DFT results

* CaBi₂Se₄ in R-3m: HSE06+D3 magnetic moment per atom 0.00 Bohr magnetons per atom
* Ca4LaSe5 in I4/mmm: HISS density of states within about 0.2 eV of the Fermi energy 0.130 states/eV per atom
* BaLa₂O₄ in Fd-3m: r2SCAN per-axis rms displacement of Ba atoms from equilibrium at 298 K 0.094 Å, per-axis rms displacement of La atoms from equilibrium at 298 K 0.082 Å, per-axis rms displacement of O atoms from equilibrium at 298 K 0.100 Å
* L12 TiCo₃, -2.4% (110) biaxial strain: MS-B86bl (remark: doubtful) magnetic moment per atom 0.69 Bohr magnetons per atom